Calculated properties

With MACE-MPA-0 (machine-learned potential), we obtain for tetragonal InCuOTe (P4/nmm) a volume of the unit cell of 148.8 Å³ and a number of formula units Z of 2.
Calculations on Sr3LuFeO6 (R-3c) with r2SCAN+U yield a unit cell volume (hexagonal axes) of 932.6 Å³ and a number of formula units Z of 6.
With B3LYP, we obtain for sellaite (MgF2) a unit cell volume of 66.48 Å³ and a number of atoms in the cell of 6.
Calculations on orthorhombic Ga2NiSm (Cmmm) with DFT (r2SCAN) yield a conventional cell volume of 294.4 Å³, a number of atoms in the cell of 16 and a volume per atom of 18.40 Å³.
With DFT (PBEsol), we obtain for Ni6BSi2 (P-62m) a volume of the unit cell (9 atoms) of 90.03 Å³.
With r2SCAN+rVV10, we obtain for AuSc15Ge8Se32 (C2/m) a volume of the conventional unit cell of 2840 Å³ and a number of atoms in the cell of 112.
With DFT (r2SCAN), we obtain for rhombohedral ZrNa2TeO6 (R-3) a unit cell volume (hexagonal axes) of 360.3 Å³ and a number of formula units Z of 3.
With DFT (LDA), we obtain for Cu3Au-type Ir3Zr a unit-cell volume (4 atoms) of 60.26 Å³.
Calculations on monoclinic WKCsSe4 (P2_1/m) with r2SCAN+rVV10 yield a volume of the conventional unit cell of 468.9 Å³ and a number of atoms in the cell of 14.
With DFT (r2SCAN), we obtain for K2Cd(N3)4 (C2) a cell volume of 565.2 Å³ and a number of formula units Z of 2.
Calculations on tetragonal NiY3Sb3 (P4/nmm) with DFT (r2SCAN) yield a unit cell volume of 365.8 Å³ and a number of formula units Z of 2.
With DFT (r2SCAN), we obtain for tetragonal Hf4Se (I-42d) a volume of the conventional unit cell (20 atoms) of 423.4 Å³.